Calculated properties

According to DFT (LDA), CsLiCd3O4 (Cm) has a ΔH_f of -1.51 eV per atom.
According to DFT-r2SCAN, PtPd₃Se₄ (#84) has a ΔH_f of -0.39 eV per atom.
According to DFT-PBEsol, SnInCu₆ (#187) (1/1 SL) has a ΔH_f of -0.02 eV per atom.
According to DFT-r2SCAN, Co₄YP₂ (#136) has a ΔH_f of -0.69 eV per atom.
According to r2SCAN+rVV10, Tl4GeCl6 (Cc) has a ΔH_f of -1.11 eV per atom.
According to DFT-r2SCAN, HgRb₆O₄ (#186) has a ΔH_f of -1.05 eV per atom.
According to DFT-r2SCAN, Sn₇Cu₂Ca₆ (#12) has a ΔH_f of -0.62 eV per atom.
At the r2SCAN+rVV10 level, bct tin (#139) shows a ΔH_f of 0.18 eV per atom. As measured, Sn (I4/mmm) has a formation enthalpy of -0.5 kcal/mol (II).